Computed values

formula & symmetry & case & method & result \\
\hline
RuSn2 & I4/mcm & Fe substituting for Ru, 25% Fe & DFT (PBEsol) & D(E) averaged from about 0.4 eV below to about 0.4 eV above E$_{F}$ 0.679 states/eV per atom; spin polarization near the Fermi level -20.45 %; cell spin magnetic moment 2.23 Bohr magnetons; max. atomic spin moment m$_{s}$ 2.080 Bohr magnetons \\
Sn$_{6}$Ge$_{14}$As & Cm & middle dopant pair & DFT (PBEsol) & D(E) averaged from about 0.4 eV below to about 0.4 eV above E$_{F}$ 0.223 states/eV per atom \\
VCu$_{2}$S$_{4}$ & - & $\mathrm{P_{S}}$ center in a sheet, 1/16 substitution & BEEF-vdW & D(E) averaged from about 0.4 eV below to about 0.4 eV above E$_{F}$ 0.369 states/eV per atom \\
WTi$_{2}$ & P$\bar{3}$m1 & $\mathrm{Ta_{Ti}}$ center, 1/36 substitution & DFT (PBEsol) & D(E) averaged from about 0.4 eV below to about 0.4 eV above E$_{F}$ 1.355 states/eV per atom \\
Hf$_{2}$Ti$_{3}$C$_{2}$N$_{3}$ & R$\bar{3}$m & $\mathrm{Sn_{Hf}}$ center, 1/8 substitution & SCAN+rVV10 & D(E) averaged from about 0.4 eV below to about 0.4 eV above E$_{F}$ 0.325 states/eV per atom \\
Ga$_{10}$Cu$_{3}$FeBa$_{2}$ & Cm & P = 7.5 GPa & DFT-LDA & D(E) averaged from about 0.4 eV below to about 0.4 eV above E$_{F}$ 0.367 states/eV per atom \\
Fe7CoB4 & Amm2 & neutral Co-on-B antisite, 36-atom cell & HSE06 hybrid DFT & D(E) averaged from about 0.4 eV below to about 0.4 eV above E$_{F}$ 0.288 states/eV per atom; spin polarization near the Fermi level -28.72 %; cell spin magnetic moment 61.33 Bohr magnetons; max. atomic spin moment m$_{s}$ 3.031 Bohr magnetons \\
Al$_{3}$Ir$_{2}$La & P6/mmm & $\mathrm{Sr_{La}}$ center, 1/6 substitution & HSE06 hybrid DFT & D(E) averaged from about 0.4 eV below to about 0.4 eV above E$_{F}$ 0.360 states/eV per atom \\
LaRuC2 & P41 & - & MS1 & D(E) averaged from about 0.4 eV below to about 0.4 eV above E$_{F}$ 0.510 states/eV per atom \\
Ni$_{10}$PtFe & C2/m & [010] axis strained by -2.4%, remaining dimensions unchanged & r2SCAN meta-GGA & D(E) averaged from about 0.4 eV below to about 0.4 eV above E$_{F}$ 0.936 states/eV per atom; spin polarization near the Fermi level -69.70 %; max. atomic spin moment m$_{s}$ 3.222 Bohr magnetons; strain energy 6.216 meV/atom; uniaxial stress (+ tensile, − compressive) -7.664 GPa \\
NiNb$_{2}$ & C2/m & - & r²SCAN+rVV10 & D(E) averaged from about 0.4 eV below to about 0.4 eV above E$_{F}$ 0.814 states/eV per atom \\
Ni$_{2}$CoPt$_{6}$Mg$_{3}$ & C2/m & - & HSE03 & D(E) averaged from about 0.4 eV below to about 0.4 eV above E$_{F}$ 0.284 states/eV per atom; spin polarization near the Fermi level -17.58 %; max. atomic spin moment m$_{s}$ 2.604 Bohr magnetons \\